B2 OsSi by DFT-r2SCAN → interband ε2 at 0.5 eV 35, interband ε2 at 0.75 eV 8.4, interband ε2 at 1 eV 3.6, interband ε2 at 1.25 eV 2.1, interband ε2 at 1.5 eV 1.6, interband ε2 at 2 eV 3.8
Co1 Er2 Ga8 (P4/mmm) by DFT-r2SCAN → interband ε2 at 3 eV 19, interband ε2 at 5 eV 6.8
BaCu2Al3 (P6/mmm) by DFT-r2SCAN → interband ε2 at 0.5 eV 23, interband ε2 at 0.75 eV 24, interband ε2 at 1 eV 31, interband ε2 at 1.25 eV 43, interband ε2 at 1.5 eV 34, interband ε2 at 2 eV 24
Au3 Ga4 Sr1 (P4/mmm) by DFT-r2SCAN → interband ε2 at 3 eV 8.7, interband ε2 at 5 eV 4.7
Hf1 Ni1 Ru1 Sc1 (F-43m) by DFT-r2SCAN → interband ε2 at 3 eV 13, interband ε2 at 5 eV 13
Al1 Rh1 Ru1 Zr1 (F-43m) by DFT-r2SCAN → interband ε2 at 0.5 eV 35, interband ε2 at 0.75 eV 37, interband ε2 at 1 eV 34, interband ε2 at 1.25 eV 31, interband ε2 at 1.5 eV 29, interband ε2 at 2 eV 22
Au1 In1 Sr1 (Pnma) by DFT-r2SCAN → interband ε2 at 0.5 eV 48, interband ε2 at 0.75 eV 48, interband ε2 at 1 eV 38, interband ε2 at 1.25 eV 29, interband ε2 at 1.5 eV 19, interband ε2 at 2 eV 17
Au3 Ca1 In3 Y2 (Amm2) by DFT-r2SCAN → interband ε2 at 3 eV 15, interband ε2 at 5 eV 5.2
Au1 In1 Pd2 Sc4 (R-3m) by DFT-r2SCAN → interband ε2 at 0.5 eV 83, interband ε2 at 0.75 eV 45, interband ε2 at 1 eV 18, interband ε2 at 1.25 eV 10, interband ε2 at 1.5 eV 7.8, interband ε2 at 2 eV 8.4
Mg1 Rh1 Sc1 (Pnma) by DFT-r2SCAN → interband ε2 at 0.5 eV 51, interband ε2 at 0.75 eV 41, interband ε2 at 1 eV 42, interband ε2 at 1.25 eV 36, interband ε2 at 1.5 eV 27, interband ε2 at 2 eV 20
Cu3 Rh2 Y1 (P6/mmm) by DFT-r2SCAN → interband ε2 at 3 eV 14, interband ε2 at 5 eV 6.2
Ga4 Rh5 Y2 (Fmmm) by DFT-r2SCAN → interband ε2 at 0.5 eV 107, interband ε2 at 0.75 eV 68, interband ε2 at 1 eV 36, interband ε2 at 1.25 eV 28, interband ε2 at 1.5 eV 20, interband ε2 at 2 eV 17
RbNi2F6 (Fd-3m) by r²SCAN+U → interband ε2 at 3 eV 0.87, interband ε2 at 5 eV 0.31
Au2 Mg4 Pd3 (C2/m) by DFT-r2SCAN → interband ε2 at 0.5 eV 79, interband ε2 at 0.75 eV 49, interband ε2 at 1 eV 32, interband ε2 at 1.25 eV 17, interband ε2 at 1.5 eV 11, interband ε2 at 2 eV 8.1
Au4 Sn4 Y3 (Immm) by DFT-r2SCAN → interband ε2 at 0.5 eV 35, interband ε2 at 0.75 eV 35, interband ε2 at 1 eV 23, interband ε2 at 1.25 eV 30, interband ε2 at 1.5 eV 24, interband ε2 at 2 eV 22
Co1 Fe3 Sc2 (P63/mmc) by DFT-r2SCAN → interband ε2 at 0.5 eV 48, interband ε2 at 0.75 eV 63, interband ε2 at 1 eV 42, interband ε2 at 1.25 eV 39, interband ε2 at 1.5 eV 34, interband ε2 at 2 eV 18
In1 La1 Pt1 (Pnma) by DFT-r2SCAN → interband ε2 at 0.5 eV 52, interband ε2 at 0.75 eV 52, interband ε2 at 1 eV 45, interband ε2 at 1.25 eV 36, interband ε2 at 1.5 eV 24, interband ε2 at 2 eV 14
La3 Ni2 Si7 (Cmmm) by DFT-r2SCAN → interband ε2 at 3 eV 16, interband ε2 at 5 eV 9.0
As3 O2 Sc4 Sr2 (I4/mmm) by DFT-r2SCAN → interband ε2 at 3 eV 4.7, interband ε2 at 5 eV 7.3
NbMnRuGe (F-43m) by DFT-r2SCAN → interband ε2 at 0.5 eV 0.03, interband ε2 at 0.75 eV 0.23, interband ε2 at 1 eV 2.1, interband ε2 at 1.25 eV 5.5, interband ε2 at 1.5 eV 15, interband ε2 at 2 eV 34
Ba3 Si4 Zn4 (Immm) by DFT-r2SCAN → interband ε2 at 3 eV 14, interband ε2 at 5 eV 6.8
Ca2 Ga6 Pd1 (C2/m) by DFT-r2SCAN → interband ε2 at 3 eV 14, interband ε2 at 5 eV 5.9
LaYAuGa (F-43m) by DFT-r2SCAN → interband ε2 at 0.5 eV 86, interband ε2 at 0.75 eV 46, interband ε2 at 1 eV 26, interband ε2 at 1.25 eV 27, interband ε2 at 1.5 eV 24, interband ε2 at 2 eV 17
Ag4 F2 S1 (P21/m) by DFT-r2SCAN → interband ε2 at 3 eV 6.0, interband ε2 at 5 eV 4.8